First-principles data

When cubic Ti3PtN in Pm-3m is calculated with r²SCAN, the ΔH_f is -1.34 eV/atom.
When N-site Se in cubic MnN (manganese mononitride) in Fm-3m (1 in 16) is calculated with r²SCAN (remark: not the ground state; doubtful: it includes the strain energy of another functional's geometry), the substitution energy is 3.55 eV.
We ran r²SCAN on γ′-Fe3PdN and found that its shear modulus of elasticity is 51 GPa and its Young's modulus is 141 GPa.
We ran r2SCAN + SOC on electrons as charge carriers in tetragonal Zr3SnO8 in I-42m and found that its Seebeck coefficient at 600 K and a carrier concentration of 1e+18 cm⁻³ is -699 μV/K, its Seebeck coefficient at 600 K and a carrier concentration of 1e+19 cm⁻³ is -502 μV/K, its Seebeck coefficient at 600 K and a carrier concentration of 1e+20 cm⁻³ is -314 μV/K and its Seebeck coefficient at 600 K and a carrier concentration of 1e+21 cm⁻³ is -161 μV/K.
When elpasolite-type Cs2KAgF6 is calculated with r²SCAN (remark: doubtful: a missing or small moment may come from starting with too little spin, or none), the lowest Γ-point phonon frequency excluding acoustic modes (imaginary reported as negative) is -121.2 1/cm.
When monoclinic CaLa2CoO6 in P21/c is calculated with r2SCAN+U, the shear modulus of elasticity is 60.9 GPa, the Young's modulus is 160 GPa, the ν is 0.32, the ρ_calc is 6.10 g cm⁻³, the K is 144 GPa and the universal anisotropy index A^U is 0.56.
When rhombohedral MgReF6 in R-3 is calculated with r²SCAN, the magnetization M is 0.38 μB per atom.
We ran GGA-PBEsol on Pt2Pb3Se2Te3 in R3m and found that its lowest Γ-point phonon frequency excluding acoustic modes (imaginary reported as negative) is 31.28 1/cm.
We ran r2SCAN+D4 on triclinic UVO3(AsO4)(SeO4) in P-1 and found that its ΔH_f is -1.87 eV/atom.
We ran r²SCAN on monoclinic Ag5TeS6 in C2/m and found that its DOS at E_F with SOC is 0.57 per eV per atom.
We ran HSE on Ca-site Ba in orthorhombic CaTi2O4 in Cmcm (1 in 6) and found that its substitution energy is 1.83 eV.
We ran r2SCAN+rVV10 on orthorhombic Ag2HgSnSe2S2 in Fmm2 and found that its principal EFG component V_zz at the S site is 9.91 ×10²¹ V/m², its quadrupole asymmetry parameter for sulfur is 0.54, its S quadrupolar coupling constant C_Q (absolute value) is 16.6 MHz and its maximum sulfur nuclear quadrupole resonance (NQR) frequency is 8.71 MHz.